According to r2SCAN, harmonic, at constant volume, Mn3FeGe2 (space group Ibam, orthorhombic) has a constant-volume heat capacity at 298 K (r2SCAN, harmonic approximation) of 139.8 J/(mol K).
According to PBEsol+DMFT, GdNiGe (space group P6_3/mmc, hexagonal) has a Sommerfeld coefficient of 7.137 mJ/(mol K²).
At the r2SCAN level, CaZr2Pd9 (space group P4/mmm, tetragonal) shows an E_hull of 0.0 meV/atom, a cohesive energy (E_coh) of 4.96 eV atom⁻¹, a D(E_F) of 0.26 per eV per atom, a bare Sommerfeld coefficient of 7.4 mJ/(mol K²) and a calculated density of 9.99 g/cm³.
At the PBEsol+DMFT level, Sc3CoIn2 (space group P4/mmm, tetragonal) (under biaxial strain of -2.4% in the (110) plane) shows a Sommerfeld coefficient of 14.922 mJ/(mol K²).
According to r2SCAN+DMFT at 600 K with a fixed double counting, Sc8Ti10N21 (space group Cm, monoclinic) has a magnetic-ion PDOS normalized to the total DOS at the poorer DMFT gap edge (0 when the gap is absent or determined by a wide band) of 0.00 % and an electronic heat capacity coefficient by DMFT of 8 mJ/(mol K²).
According to r2SCAN, Ti5Sn3 (space group P6_3/mcm, hexagonal) has a molar heat capacity at constant volume at 50 K of 48.0 J/(mol K), a molar heat capacity at constant volume at 100 K of 116.8 J/(mol K), a molar heat capacity at constant volume at 200 K of 170.4 J/(mol K), a molar heat capacity at constant volume at 298 K of 185.6 J/(mol K), a molar heat capacity at constant volume at 600 K of 196.0 J/(mol K) and a molar heat capacity at constant volume at 1000 K of 198.4 J/(mol K).
According to PBEsol+DMFT, Ti2MoAl (space group P4_2/mmc, tetragonal) has a Sommerfeld coefficient of 19.236 mJ/(mol K²).
According to PET-OMat, by thermodynamic integration, ZrFeAl4 (space group P4/mmm) has a m.p. (universal ML force field) of 1292 K, a melting enthalpy ΔH_m from a foundation-model potential of 108.0 kJ/mol and a volume change on melting (universal potential) of 6.4 %.
At the r2SCAN level, TaFe4Al3 (space group P4/mmm) shows an E_hull of 83 meV/atom, a cohesive energy (E_coh) of 4.87 eV atom⁻¹, a D(E_F) of 0.25 per eV per atom, a bare Sommerfeld coefficient of 4.72 mJ/(mol K²), a calculated density of 7.83 g/cm³ and a formation energy with SOC of -0.196 eV atom⁻¹.
At the r2SCAN+U level, PrMnGeO5 (space group P-1, triclinic) shows a phonon entropy S_ph(50 K) of 8.8 J/(mol K), a phonon entropy S_ph(100 K) of 36.8 J/(mol K), a phonon entropy S_ph(200 K) of 100.0 J/(mol K), a phonon entropy S_ph(298 K) of 154.4 J/(mol K), a phonon entropy S_ph(600 K) of 272.8 J/(mol K) and a phonon entropy S_ph(1000 K) of 369.6 J/(mol K).
According to r2SCAN, harmonic, at constant volume, YNi4P2 (space group P4_2/mnm, tetragonal) has a constant-volume heat capacity at 298 K (r2SCAN, harmonic approximation) of 157.5 J/(mol K).
At the PBEsol+DMFT level, WIrCo2 (space group Cmcm, orthorhombic) ((010) biaxial strain, ε_∥ = +1.6%, ε_⊥ = 0) shows a Sommerfeld coefficient of 15.276 mJ/(mol K²).
At the r2SCAN level, Pt5GeSb (space group P4/mmm, tetragonal) shows an E_hull of 56 meV/atom, a cohesive energy (E_coh) of 5.25 eV atom⁻¹, a D(E_F) of 0.47 per eV per atom, a bare Sommerfeld coefficient of 7.70 mJ/(mol K²), a calculated density of 16.74 g/cm³ and a formation energy with SOC of -0.227 eV atom⁻¹.
According to r2SCAN, Mn2WSi (space group Fm-3m) has an E_hull of 127 meV/atom, a cohesive energy (E_coh) of 4.91 eV atom⁻¹, a D(E_F) of 0.25 per eV per atom, a bare Sommerfeld coefficient of 2.36 mJ/(mol K²), a calculated density of 11.25 g/cm³ and a formation energy with SOC of -0.125 eV atom⁻¹.
At the r2SCAN+rVV10 level, BaNiSi (space group P4/nmm) shows an E_hull of 22 meV/atom, a cohesive energy (E_coh) of 4.50 eV atom⁻¹, a D(E_F) of 0.52 per eV per atom, a bare Sommerfeld coefficient of 3.69 mJ/(mol K²) and a calculated density of 4.68 g/cm³.
According to PBEsol+DMFT, Fe5Si (space group P-62m, hexagonal) has a Sommerfeld coefficient of 56.364 mJ/(mol K²).
According to r2SCAN, harmonic, MnGa3 (space group P4_2/mnm, tetragonal) has an upper-to-lower edge frequency ratio of the lowest phonon band gap (r2SCAN, 1 if no gap) of 1, a r2SCAN-calculated energy of zero-point motion of 30.7 meV/atom and a harmonic vibrational entropy at 298 K from r2SCAN of 138.8 J/(mol K).
According to PBEsol+DMFT, SrRu2SiP (space group I4mm, tetragonal) has a Sommerfeld coefficient of 5.410 mJ/(mol K²).
At the r2SCAN level, CaBiTiO5 (space group P2_1/c, monoclinic) shows an E_hull of 137 meV/atom, a cohesive energy (E_coh) of 5.34 eV atom⁻¹, a D(E_F) of 0.15 per eV per atom, a bare Sommerfeld coefficient of 2.88 mJ/(mol K²), a calculated density of 4.91 g/cm³ and a formation energy with SOC of -2.369 eV atom⁻¹.
At the r2SCAN+rVV10 level, La2AuN (space group Pnma, orthorhombic) shows an E_hull of 75 meV/atom, a cohesive energy (E_coh) of 5.42 eV atom⁻¹, a D(E_F) of 0.47 per eV per atom, a bare Sommerfeld coefficient of 4.40 mJ/(mol K²), a calculated density of 8.05 g/cm³ and a formation energy with SOC of -1.164 eV atom⁻¹.
According to r2SCAN, Mn5Co6Al (space group Cmmm, orthorhombic) has an E_hull of 50 meV/atom, a cohesive energy (E_coh) of 4.20 eV atom⁻¹, a D(E_F) of 0.58 per eV per atom, a bare Sommerfeld coefficient of 16.3 mJ/(mol K²) and a calculated density of 7.95 g/cm³.
According to PBEsol+DMFT, NiCo4Ge2 (space group R-3m) (-1.5% biaxial strain in the (0001) plane) has a Sommerfeld coefficient of 33.936 mJ/(mol K²).
At the r2SCAN level, La2AgGa7 (space group P-4m2, tetragonal) shows an E_hull of 0.0 meV/atom, a cohesive energy (E_coh) of 3.63 eV atom⁻¹, a D(E_F) of 0.18 per eV per atom, a bare Sommerfeld coefficient of 4.1 mJ/(mol K²) and a calculated density of 7.11 g/cm³.
According to r2SCAN, Fe3Co (space group Immm, orthorhombic) has an E_hull of 2 meV/atom, a cohesive energy (E_coh) of 4.81 eV atom⁻¹, a D(E_F) of 0.34 per eV per atom, a bare Sommerfeld coefficient of 3.16 mJ/(mol K²) and a calculated density of 8.17 g/cm³.